DFT results

Task: estimate the r²SCAN result for brannerite-type V$_{2}$ZnO$_{6}$ (+3% biaxial (010) strain at constant perpendicular cell length).
Answer: mean NN distance 1.753 angstrom, shortest O nearest-neighbour distance 1.674 angstrom and distance from O to its farthest first-shell neighbor 1.855 angstrom

Q: What does r²SCAN give for a (010) slab of Cr$_{2}$FeSe$_{4}$ in #12 (film 5.4 angstroms in thickness)?
A: The mean NN distance is 2.345 angstrom, the slab thickness between the outermost nuclei is 4.200 angstrom and the shortest interatomic distance is 2.067 angstrom.

Task: estimate the r²SCAN result for a (010) slab of Ni$_{2}$PdGe$_{2}$ in #6 (film 12.9 angstroms in thickness).
Answer: mean NN distance 2.380 angstrom, slab thickness between the outermost nuclei 11.47 angstrom and shortest interatomic distance 2.327 angstrom

Task: estimate the r²SCAN result for a (110) slab of Mn$_{5}$V$_{4}$Nb in #123 (film 8.1 angstroms in thickness) (remark: doubtful).
Answer: mean NN distance 2.504 angstrom, slab thickness between the outermost nuclei 7.141 angstrom and shortest interatomic distance 2.490 angstrom

Q: What does PBEsol give for BiZrCa$_{2}$O$_{6}$ in #14 (in the unit cell of Sr$_{2}$ZrBiO$_{6}$)?
A: The mean NN distance is 2.193 angstrom and the average distance from the Ca site to its 8 nearest neighbors is 2.655 angstrom.

Task: estimate the r²SCAN result for a (110) slab of Ni$_{4}$HfMg$_{3}$ in #123 (film 10.9 angstroms in thickness).
Answer: mean NN distance 2.575 angstrom, slab thickness between the outermost nuclei 9.042 angstrom and shortest interatomic distance 2.485 angstrom

Q: What does r²SCAN give for GaFeCo$_{2}$ in #123 (in the unit cell of Co$_{2}$FeAl)?
A: The mean NN distance is 2.453 angstrom and the average distance from the Ga site to its 8 nearest neighbors is 2.453 angstrom.

Task: estimate the r²SCAN result for PtNb in #51 (applied [010]–[001] shear of +3.6%).
Answer: mean NN distance 2.774 angstrom, shortest Pt nearest-neighbour distance 2.774 angstrom and distance from Pt to its farthest first-shell neighbor 2.967 angstrom

Task: estimate the PBEsol result for a (110) film of Mn2Fe3Co2 (about 11 Å thick (on the ordered crystal's own axes), with Ni for the outermost Co).
Answer: mean NN distance 2.352 angstrom, separation of the outermost nuclei along the surface normal 10.62 angstrom and nearest-neighbor distance between a substituted site and the rest of the film 2.278 angstrom

Task: estimate the HSE06 result for InTlCs$_{2}$Cl$_{4}$ in #10 (in the unit cell of Cs$_{2}$TlInBr$_{4}$).
Answer: mean NN distance 3.476 angstrom and average distance from the Cl site to its 6 nearest neighbors 3.521 angstrom

Task: estimate the r²SCAN result for a (110) slab of IrGe$_{2}$ in #225 (film 12.5 angstroms in thickness).
Answer: mean NN distance 2.522 angstrom, slab thickness between the outermost nuclei 10.32 angstrom and shortest interatomic distance 2.498 angstrom

Task: estimate the r²SCAN result for a (010) slab of SnAu$_{5}$Y$_{6}$ in #65 (film 7.6 angstroms in thickness).
Answer: mean NN distance 3.039 angstrom, slab thickness between the outermost nuclei 5.177 angstrom and shortest interatomic distance 2.946 angstrom

Q: What does r²SCAN give for YAsTe in #62 (applied [001]–[100] shear of +4.5%) (remark: doubtful: the cells may differ in a second way, such as a distortion that only some of them made, so their differences needn't come from the stated change)?
A: The mean NN distance is 2.909 angstrom, the shortest Y nearest-neighbour distance is 3.054 angstrom and the distance from Y to its farthest first-shell neighbor is 3.373 angstrom.

Q: What does PBEsol give for a (100)-cut slab of Pt$_{5}$Rh (about 10 Å thick, with iridium in place of the outermost platinum)?
A: The mean NN distance is 2.658 angstrom, the separation of the outermost nuclei along the surface normal is 7.705 angstrom and the nearest-neighbor distance between a substituted site and the rest of the film is 2.605 angstrom.

Task: estimate the PBEsol result for α-MoO$_{3}$ in #62 (in the unit cell of TeO$_{3}$).
Answer: mean NN distance 1.889 angstrom and average distance from the Mo site to its 6 nearest neighbors 1.890 angstrom

Task: estimate the r²SCAN result for a nanosheet of Zr3TeSeS4.
Answer: mean NN distance 2.619 angstrom, separation of the outermost nuclei along the surface normal 3.478 angstrom, unit-cell parameter a 6.524 angstrom, lattice parameter b 11.28 angstrom and average distance from the Zr site to its 6 nearest neighbors 2.649 angstrom

Q: What does HSE06 give for a (010) slab of LuO$_{2}$ in #12 (film 7.1 angstroms in thickness)?
A: The mean NN distance is 1.902 angstrom, the slab thickness between the outermost nuclei is 5.451 angstrom and the shortest interatomic distance is 1.437 angstrom.

Task: estimate the r²SCAN result for a (100) slab of Ga$_{2}$Cu$_{2}$Y in #129 (film 8.1 angstroms in thickness).
Answer: mean NN distance 2.531 angstrom, slab thickness between the outermost nuclei 6.505 angstrom and shortest interatomic distance 2.342 angstrom

Task: estimate the r²SCAN result for TiW$_{3}$ in #40 (in the unit cell of W$_{3}$Mo).
Answer: mean NN distance 2.593 angstrom and average distance from the Ti site to its 14 nearest neighbors 2.933 angstrom

Task: estimate the r²SCAN result for hcp Sn in #194 (remark: doubtful: the k-mesh, or the interpolation on it, may be too coarse).
Answer: mean NN distance 3.333 angstrom, unit-cell parameter a 3.404 angstrom and cell length c 5.384 angstrom

Task: estimate the HSE06 result for a (010) slab of ZnHgS$_{2}$ in #33 (film 15.9 angstroms in thickness).
Answer: mean NN distance 2.370 angstrom, slab thickness between the outermost nuclei 14.48 angstrom and shortest interatomic distance 2.254 angstrom

Task: estimate the r²SCAN result for Ni$_{3}$CoTi$_{4}$Si$_{4}$ in #6 (uniaxial [010] strain of -4.5%, laterally clamped).
Answer: mean NN distance 2.334 angstrom, shortest Ti nearest-neighbour distance 2.519 angstrom and distance from Ti to its farthest first-shell neighbor 2.908 angstrom

Task: estimate the r²SCAN result for a (100) slab of Pt$_{7}$Hf in #139 (film 5.9 angstroms in thickness).
Answer: mean NN distance 2.738 angstrom, slab thickness between the outermost nuclei 4.046 angstrom and shortest interatomic distance 2.728 angstrom

Task: estimate the r²SCAN result for PtRh$_{2}$Hf in #123 (in the unit cell of HfRh$_{2}$Ni).
Answer: mean NN distance 2.705 angstrom and average distance from the Pt site to its 12 nearest neighbors 2.724 angstrom

Q: What does PBEsol give for PtPd$_{4}$Mn in #12 (+3% biaxial (001) strain at constant perpendicular cell length)?
A: The mean NN distance is 2.754 angstrom, the shortest Pt nearest-neighbour distance is 2.753 angstrom and the distance from Pt to its farthest first-shell neighbor is 2.824 angstrom.

Q: What does r²SCAN give for Ga$_{2}$SeTe$_{2}$ in #44 (+3% biaxial (001) strain at constant perpendicular cell length)?
A: The mean NN distance is 2.492 angstrom, the shortest Te nearest-neighbour distance is 2.674 angstrom and the distance from Te to its farthest first-shell neighbor is 2.702 angstrom.

Q: What does r²SCAN give for HgCdSeTe in #25 (+3% biaxial (010) strain at constant perpendicular cell length)?
A: The mean NN distance is 2.774 angstrom, the shortest Hg nearest-neighbour distance is 2.785 angstrom and the distance from Hg to its farthest first-shell neighbor is 2.862 angstrom.

Q: What does HSE06 give for tetragonal LaVO4 in I41/amd (+2.25% biaxial strain in the (001) plane, other dimensions held)?
A: The mean NN distance is 1.848 angstrom, the shortest La nearest-neighbour distance is 2.540 angstrom and the distance from La to its farthest first-shell neighbor is 2.553 angstrom.

Task: estimate the r²SCAN result for a (11$\bar{2}$0) slab of GaIn$_{3}$As$_{4}$ in #156 (film 8.4 angstroms in thickness).
Answer: mean NN distance 2.549 angstrom, slab thickness between the outermost nuclei 7.013 angstrom and shortest interatomic distance 2.405 angstrom

Q: What does r²SCAN give for the (10-10) surface of Ca2MgRh3 in P63/mmc (9.5 Å film)?
A: The mean NN distance is 2.725 angstrom, the slab thickness between the outermost nuclei is 8.131 angstrom and the shortest interatomic distance is 2.575 angstrom.

Q: What does r²SCAN give for PdNb$_{5}$ in #65 (+2% biaxial (010) strain at constant perpendicular cell length)?
A: The mean NN distance is 2.808 angstrom, the shortest Nb nearest-neighbour distance is 2.784 angstrom and the distance from Nb to its farthest first-shell neighbor is 3.387 angstrom.

Task: estimate the r²SCAN result for antiperovskite InLa$_{3}$O in #221 (uniaxial [110] strain of +2.25%, laterally clamped).
Answer: mean NN distance 2.765 angstrom, shortest In nearest-neighbour distance 3.597 angstrom and distance from In to its farthest first-shell neighbor 3.677 angstrom